MACE-MPA-0 (machine-learned potential) run on monoclinic magnesium hafnium titanium oxide (Mg₄HfTiO₈) (space group C2/m) finished: cell volume V = 322.3 Å³, number of formula units Z = 2
r²SCAN run on trigonal magnesium boride (Mg₂B) (space group P3̄m1) finished: cell volume V = 94.92 Å³, number of formula units Z = 2
r²SCAN run on tetragonal lanthanum nickel antimonide (LaNi₂Sb₂) (space group P4/nmm) finished: unit cell volume = 202.4 Å³, number of atoms in the cell = 10
rigid-ion Morse (force field) run on rhombohedral barium scandium titanium oxide (BaSc₂TiO₆) (space group R32) finished: volume of the unit cell (hexagonal axes) = 397.1 Å³, number of atoms in the cell = 30
r²SCAN+D3(BJ)-ATM run on cubic Al₄N₃P (space group P4̄3m) finished: unit cell volume (8 atoms) = 100.0 Å³
r²SCAN+rVV10 run on Ca5Po4Se (space group Immm) finished: cell volume V (20 atoms) = 651.8 Å³
DFT-LDA run on Ca2PoTe (space group P4/mmm) finished: unit-cell volume (Z = 1) = 125.4 Å³
r²SCAN run on ErRuAsO (space group P4/nmm) finished: cell volume V (8 atoms) = 127.4 Å³
r²SCAN+U run on monoclinic niobium vanadium oxide (Nb₂VO₄) (space group Cm) finished: unit cell volume = 161.0 Å³, number of atoms in the cell = 14
GGA-PBEsol run on trigonal B₂Al₄N₅As (space group P3m1) finished: unit cell volume = 126.8 Å³, number of atoms in the cell = 12
r²SCAN+rVV10 run on trigonal barium bromide (space group P3̄m1) finished: unit cell volume = 123.2 Å³, number of atoms in the cell = 3
r²SCAN run on LiPbLuO4 (space group Cmc21) finished: unit cell volume = 336.3 Å³, number of formula units Z = 4
GGA-PBEsol run on hexagonal SrAu₅ intermetallic (space group P6/mmm) (remark: doubtful) finished: unit-cell volume = 124.0 Å³, number of atoms in the cell = 6, volume per atom = 20.66 Å³
MACE-MPA-0 (machine-learned potential) run on tetragonal In₄SnPb₃ intermetallic (space group I4̄2m) finished: unit-cell volume = 481.5 Å³, number of formula units Z = 2
r²SCAN run on Zn5SeS4 (space group I-4m2) finished: conventional cell volume = 403.4 Å³, number of formula units Z = 2, volume per atom = 20.17 Å³
r²SCAN run on tetragonal Th₂Pb intermetallic (space group I4/mcm) finished: unit cell volume = 386.5 Å³, number of formula units Z = 4
GGA-PBEsol run on PdTe2 (space group Pa-3) finished: unit-cell volume (12 atoms) = 282.8 Å³
GGA-PBEsol run on Li2HgSiSe3Te (space group Cm) finished: volume of the conventional unit cell (16 atoms) = 399.4 Å³
MACE-MPA-0 (machine-learned potential) run on tetragonal mercury beryllium telluride (HgBe₆Te₇) (space group I4̄m2) finished: cell volume (28 atoms) = 692.7 Å³
GGA-PBEsol run on monoclinic TaNb₁₀ intermetallic (space group C2/m) finished: unit cell volume = 384.1 Å³, number of formula units Z = 2
GGA-PBEsol run on Zn6Se5Te (space group P3m1) finished: cell volume (Z = 1) = 279.2 Å³
r²SCAN run on ZrMoN2 (space group Pnma) finished: volume of the conventional unit cell = 176.3 Å³, number of formula units Z = 4
GGA-PBE run on half-Heusler ZrCoSb (space group F-43m) finished: volume of the conventional unit cell = 226.7 Å³, number of atoms in the cell = 12
DFT-LDA run on Heusler SnCuRh₂ (space group Fm3̄m) finished: cell volume = 224.7 Å³, number of formula units Z = 4